Calculated properties

monoclinic W-Ni-Rh compound WNi3Rh (P21/m, monoclinic) / r²SCAN / electric field gradient (EFG) Vzz at tungsten nuclei -4.27 ×10²¹ V/m² / electric field gradient asymmetry η at the tungsten nucleus 0.47 / electric field gradient (EFG) Vzz at rhodium nuclei -1.75 ×10²¹ V/m² / electric field gradient asymmetry η at the rhodium nucleus 0.69
monoclinic La-Ni-Pt compound La3NiPt (P21/m, monoclinic) / r²SCAN / La 5d PDOS at EF (states/eV/La atom) 0.84 / La 4f PDOS at EF (states/eV/La atom) 0.084 / Ni 3d PDOS at EF (states/eV/Ni atom) 0.31 / Pt 5d PDOS at EF (states/eV/Pt atom) 0.12
tetragonal Cs2K2Mg4Sb3As (I4mm, tetragonal) / LDA / hole conductivity effective mass (directional harmonic mean) 0.475 m_0
tetragonal PbAcO2Br (I4mm, tetragonal) / r2SCAN+rVV10 / volume 23 A^3/atom
triclinic Rb2Zn(H2P2O7)2·2H2O (P-1, triclinic) / r²SCAN / phonon free energy at 50 K 142 meV atom⁻¹ / phonon free energy at 100 K 140 meV atom⁻¹ / phonon free energy at 200 K 131 meV atom⁻¹ / phonon free energy at 298 K 117 meV atom⁻¹ / phonon free energy at 600 K 46 meV atom⁻¹ / phonon free energy at 1000 K -93 meV atom⁻¹
hexagonal Cd-La-Sn compound CdLaSn (P63/mmc, hexagonal) / HSE / calculated electronic band gap 0.0 eV
tetragonal titanium bismuth antimonide Ti4BiSb (I4mm, tetragonal) / r²SCAN / unscreened plasma energy of the conduction electrons 2.12 eV / lowest bare plasma energy over all polarisations 1.00 eV / lowest volume plasmon energy Ep 17.06 eV / solar absorptance of an opaque sample 48 % / fraction of daylight transmitted by a 10-nm-thick film 33 % / width of the photon-energy range with hyperbolic dispersion 0.00 eV
monoclinic Sr(SCN)2 (strontium thiocyanate) (C2/c, monoclinic), O_N / r2SCAN with HSE06 band edges / number of singly occupied orbitals in the +1 charge state 0.00 / number of singly occupied orbitals in the 0 charge state 1 / number of singly occupied orbitals in the -1 charge state 0.00
trigonal barium thorium nitride Ba2Th3N4 (P-3m1, trigonal) / r²SCAN / E_f -1.4 eV per atom
cubic Ca-La-Ni compound CaLaNi4 (F-43m, cubic) / r²SCAN / electric field gradient (EFG) Vzz at calcium nuclei 0.00 ×10²¹ V/m² / electric field gradient (EFG) Vzz at lanthanum nuclei 0.00 ×10²¹ V/m² / electric field gradient (EFG) Vzz at nickel nuclei -2.99 ×10²¹ V/m² / electric field gradient asymmetry η at the nickel nucleus 0.00 / absolute value of the nuclear quadrupole coupling constant of nickel 11.7 MHz / maximum nickel nuclear quadrupole resonance (NQR) frequency 5.86 MHz
RbTmMo2O8 (C2/c) / r²SCAN / ΔE(VB1–VB2) 0.06 eV
Cu8ZnAl4 (Pmm2) / r²SCAN / plasma frequency 5.77 eV / Fermi velocity vF (rms) 8.53 ×10⁵ m/s / ρ0 × λ 13.5 ×10⁻¹⁶ Ω m² / ħω_p,min 4.99 eV / Drude plasma energy (maximum over directions) 6.91 eV / ρ × λ (best axis) 10.1 ×10⁻¹⁶ Ω m²
rhombohedral Sr-Au-Ni-Zn compound SrAuNiZn (R3m, rhombohedral) / GGA-PBEsol / elastic tensor component C13 20.51 GPa / elastic tensor component C33 80.41 GPa / elastic tensor component C44 10.25 GPa / isotropically averaged Drude plasma energy 4.520 eV / unscreened plasma energy in the basal plane 5.204 eV / bare c-axis plasma frequency ωp,c 2.671 eV
tetragonal mercury beryllium telluride HgBeTe2 (I-42d, tetragonal), V_Hg[0], Hg-rich / r2SCAN+rVV10 / defect formation energy (no ionic relaxation) 2.11 eV / ΔM_tot 0.0 Bohr magnetons
tetragonal SrCu2GeSe4 (I-42m, tetragonal), on the lattice of SrCu2GeS4 / HSE / calculated electronic band gap 1.0 eV
NaFeP2O6F2 (P21/c) / r2SCAN+U / average volume of sodium atoms by Bader partitioning 9.0 Å^3 / average volume of iron atoms by Bader partitioning 7.5 Å^3 / average volume of phosphorus atoms by Bader partitioning 2.8 Å^3 / average volume of oxygen atoms by Bader partitioning 15.7 Å^3 / average volume of fluorine atoms by Bader partitioning 15.5 Å^3
trigonal strontium zinc tin fluoride SrZnSnF6 (P312, trigonal) / r²SCAN / volume 16 A^3/atom
Rb2NaScBi2 (Ibam) / r2SCAN+rVV10 / electric field gradient (EFG) Vzz at bismuth nuclei 19.7 ×10²¹ V/m² / electric field gradient asymmetry η at the bismuth nucleus 0.04 / absolute value of the nuclear quadrupole coupling constant of bismuth 201 MHz / maximum bismuth nuclear quadrupole resonance (NQR) frequency 33.5 MHz
β-osmium tetraphosphide, (001) surface, 18.7 Å film / HSE / conduction band minimum below the vacuum level 4.4 eV
hexagonal MnSe2 (manganese diselenide) (P63/mmc, hexagonal) / r2SCAN+rVV10 (remark: not the ground state) / wavenumber of the lowest-lying optical phonon at the Brillouin zone centre (negative if imaginary) 22.78 cm^-1
hexagonal iridium gallium tin boride Ir6Ga3Sn2B2 (P-62m, hexagonal) / r²SCAN / unscreened plasma energy of the conduction electrons 3.84 eV / lowest bare plasma energy over all polarisations 3.18 eV / lowest volume plasmon energy Ep 1.53 eV / width of the transparent window on the high-energy side of the plasmon 0.00 eV / plasmonic quality factor −ε1/ε2 at 633 nm 0.02 / solar absorptance of an opaque sample 45 %
trigonal cobalt manganese tungsten oxide CoMnWO6 (P-31c, trigonal) / r2SCAN+U / absolute value of the nuclear quadrupole coupling constant of manganese 3.57 MHz / maximum manganese nuclear quadrupole resonance (NQR) frequency 1.07 MHz / electric field gradient (EFG) Vzz at tungsten nuclei 15.0 ×10²¹ V/m² / electric field gradient asymmetry η at the tungsten nucleus 0.00 / electric field gradient (EFG) Vzz at oxygen nuclei 5.67 ×10²¹ V/m² / electric field gradient asymmetry η at the oxygen nucleus 0.80
orthorhombic Ga5As3S3 (Pmm2, orthorhombic), Ni_Ga, site 1a at 0 0 0 / r2SCAN with HSE06 band edges / ZPL energy for electron capture by the 0 charge state 1.23 eV / reorganisation energy λ for electron capture by a centre of charge 0 0.22 eV / mean energy of the phonons coupled to electron capture by a center of charge 0 23 meV / lower bound on the electron–phonon coupling strength (Huang–Rhys S) for electron capture at defect charge 0 9.5 / classical barrier for nonradiative electron capture in the 0 charge state 1.18 eV / free-to-bound emission peak (radiative electron capture, initial q = 0) 1.01 eV
orthorhombic Mg-In-Sn compound Mg6InSn2 (Immm, orthorhombic) / r²SCAN (remark: metallic, and in good metals electrons carry most of the heat) / B/G ratio 2.99 / speed of longitudinal sound waves 4.08 km s⁻¹ / vt 1.96 km s⁻¹ / Debye velocity 2.21 km s⁻¹ / θD 231 K / lower limit of lattice thermal conductivity 0.55 W/m·K